DFT results

Within r²SCAN, SrNi2Cu (R-3m, #166) is found to have a log moment slope with log volume of 7.48 and a hydrostatic bulk modulus of 71.8 GPa.